Calculated properties

V2Pd9Ag [No. 123] by DFT (r2SCAN) -> unit cell volume 178.0 Å³, number of formula units Z 1